DFT results

- AgIrHf4 (space group P4/mmm): Eliashberg theory (on r2SCAN's linear response, with PBEsol's spin-orbit correction) Sommerfeld constant from r2SCAN with any spin-orbit coupling correction included 9.50 mJ/(mol K²), Tc (anisotropic Eliashberg, r2SCAN, any SOC correction included) 0.0 K, λe-ph 0.29, isotropic Eliashberg Tc 0.0 K, λep⟨(ħω)²⟩ in r²SCAN, including any correction for spin–orbit coupling 51 meV², r2SCAN logarithmically averaged phonon energy ħω_log, with the spin-orbit coupling correction if any 11.8 meV
- TiZrC2 (space group R-3m): r2SCAN with the coupling to phonons Sommerfeld constant from r2SCAN with any spin-orbit coupling correction included 1.54 mJ/(mol K²)
- Al2Ti4CO (space group P-3m1): r2SCAN with the coupling to phonons Sommerfeld constant from r2SCAN with any spin-orbit coupling correction included 9.96 mJ/(mol K²)
- GaTi2Ge3 (space group Amm2): r2SCAN with the coupling to phonons Sommerfeld constant from r2SCAN with any spin-orbit coupling correction included 5.44 mJ/(mol K²)
- NiCaGe2 (space group Cmcm): r2SCAN with the coupling to phonons Sommerfeld constant from r2SCAN with any spin-orbit coupling correction included 5.68 mJ/(mol K²)
- RuTc3ZrSc (space group P63mc), spin-orbit: if heavy: r2SCAN with the coupling to phonons Sommerfeld constant from r2SCAN with any spin-orbit coupling correction included 15.63 mJ/(mol K²)
- Sc3AsS2 (space group Immm): r2SCAN with the coupling to phonons Sommerfeld constant from r2SCAN with any spin-orbit coupling correction included 9.05 mJ/(mol K²)